r2SCAN+rVV10 gives MgSe (100)/CdCN₂ (011̄2) a separation work of 0.58 J m-2, a minimum interfacial distance of 2.23 Å and a dipole-induced potential shift at the interface of 1.02 eV.
r2SCAN+rVV10 predicts that TiSi₂ (111) (Fddd)/AlGaAs₂ (100) [zincblende (110)] (remark: this method failed a lab check: work of separation) has a separation work of 1.05 J m-2.
r2SCAN+rVV10 gives Cmcm Gd3NbO7(010) on Fm-3m RbCl(100) a separation work of 0.532 J m-2, a minimum interfacial distance of 2.75 Å and a dipole-induced potential shift at the interface of 0.425 eV.
r2SCAN+rVV10 gives Pm-3m ZrRh3(111) on P63/mmc MoS2(0001) (remark: this method failed a lab check: work of separation) a separation work of 1.97 J m-2.
r2SCAN+rVV10 predicts that Ti₂AlC (0001)/rhombohedral MoS₂ (0001) (remark: this method failed a lab check: work of separation) has a separation work of 3.41 J m-2.
r2SCAN+rVV10 gives cubic TaN (100)/TiC (100) a separation work of 4.39 J m-2, a minimum interfacial distance of 2.16 Å and a work function of the film minus that of the substrate of -1.38 eV.
r2SCAN+rVV10 predicts that I4/mmm BaO2(110) on P-62m SrAs(10-10) has a separation work of 0.78 J m-2, a minimum interfacial distance of 2.49 Å and a dipole-induced potential shift at the interface of -1.78 eV.
r2SCAN+rVV10 gives Ti(0001) on SrHfO3(001) (orthorhombic perovskite structure) (remark: this method failed a lab check: a work of adhesion's change between two substrates) an ideal work of separation (W_sep) of 2.36 J m-2, an effective work of adhesion min(W_sep, 2γ_metal) of 2.36 J m-2 and a contact angle θ of 91 deg.